Measurements on Si (Fd-3m) find a static permittivity of 11.9 (bulk). Calculations on c-silicon with r2SCAN yield a static dielectric constant of 11.7.
With evGW@r2SCAN, we obtain for Y3GaAl2N6 [P3m1] a calculated smallest direct gap of 3.611 eV.
Calculations on YTi2TaO8 [I-4m2] (same cell size and shape as LaTi2TaO8) with PBEsol yield a calculated smallest direct gap of 2.687 eV.
Calculations on K5AgO2S [P4/mmm] with PBEsol yield a calculated smallest direct gap of 1.752 eV.
Calculations on Sc2Ag2Ga3 [Cmcm] with r2SCAN yield a resistivity times mean free path along worst axis of 28.9 ×10⁻¹⁶ Ω m².
With r2SCAN+rVV10, we obtain for carbon dioxide (CO2) [Pbcn] a calculated band gap of 7.15 eV.
With GW (G₀W₀@r2SCAN), we obtain for CdZnTe2 [Pmm2] (+2% equibiaxial strain in (001), other strain components zero) a calculated smallest direct gap of 1.741 eV.
With r2SCAN, we obtain for wurtz-stannite Cu2MnSiSe4 an isochoric specific heat at 298 K of 0.353 J/(g K).
With PBEsol, we obtain for Ca2CdPBi [Cmc2_1] (-0.75% [100] uniaxial strain) a volume of 26.1 Å³/atom.
With r2SCAN, we obtain for HfBi [P4/nmm] a volume of 28.3 Å³/atom.
Calculations on disodium cyanamide (Na2CN2) [C2/m] with r2SCAN yield a bulk modulus of 48 GPa.
Calculations on YAlSe3 [Pm] (temp. 600 K) with r2SCAN+rVV10 yield a lattice thermal conductivity (a) of 0.48 W/(m K), a lattice thermal conductivity (b) of 1.6 W/(m K) and a lattice thermal conductivity (c) of 0.63 W/(m K).
Calculations on BaSiSe3 [C2/m] with PBEsol+D3(BJ) yield a mean electron effective mass of 0.72 m_e.
Calculations on HfNiSb [F-43m] with r2SCAN yield a reflectance (450 nm) of 44 %, a reflectance (550 nm) of 37 %, a reflectance (633 nm) of 33 % and a reflectance (650 nm) of 31 %.
With r2SCAN, we obtain for dicalcium magnesium disilicate (Ca2MgSi2O7) [P2_1/c] a field gradient Vzz (Mg) of -2.34 ×10²¹ V/m², a field gradient's asymmetry (Mg) of 0.08, a quadrupole coupling size (Mg) of 11.3 MHz and a highest NQR line (Mg) of 3.38 MHz.
With r2SCAN+rVV10, we obtain for amorphous Hf87Ta13 oxide (remark: a learned potential made the glass) a Cahill-Pohl minimum thermal conductivity at 300 K of 0.87 W/(m K), a Cahill-Pohl minimum thermal conductivity at high temperature of 0.95 W/(m K), a longitudinal speed of sound of 4.47 km/s and a transverse speed of sound of 2.35 km/s.
Calculations on Ba2Pd6GeTe [C2/m] with r2SCAN yield a permittivity at 633 nm (ε1) of 4.8 and a permittivity at 633 nm (ε2) of 17.
Calculations on BaCa4Pd5 [P4/mmm] with r2SCAN yield an electrons per atom (filled shells, Ba 5p) of 6.0, a band centre from the Fermi level (filled shells, Ba 5p) of -13.71 eV, an electrons per atom (filled shells, Pd 4d) of 9.7 and a band centre from the Fermi level (filled shells, Pd 4d) of -2.51 eV.
With r2SCAN, we obtain for YPd7 [Fm-3m] a unscreened plasma energy of free electrons of 4.57 eV, a lowest plasmon of 8.82 eV, a plasmonic quality −ε1/ε2 at 633 nm of 0.44, a sunlight absorbed by an opaque piece of 35 %, a daylight through a 10 nm film of 31 % and a mean interband ε2 from 800 to 2500 nm of 48.
With r2SCAN, we obtain for CoZnGe [P4_2/mmc] an interband ε2 (3 eV) of 12 and an interband ε2 (5 eV) of 11.
Calculations on a two-dimensional (2D) nanosheet of hexagonal zinc indium sulfide [P6_3mc] (2L) with PET-OMAD-S+D3(BJ) (machine-learned potential) yield a cleavage energy of 0.77 J/m2.
With r2SCAN, we obtain for K4CdPd3O8 [C2/m] an energy above hull of 37 meV/atom, a cohesive energy of 3.54 eV/atom and a density of 5.32 g/cm³.
Calculations on Ca2MgAu6 [P-3m1] with r2SCAN yield a resistivity times mean free path along worst axis of 25.9 ×10⁻¹⁶ Ω m².
When Si0.5Ge0.5 (alloy, amorphous) is measured, the optical gap is 1.45 eV (film, hydrogenated a-Si,Ge:H, about 50 at.% Ge, glow discharge, Tauc plot). With r2SCAN+SOC, we obtain for SiGe [P-6m2] a calculated band gap of 0.28 eV.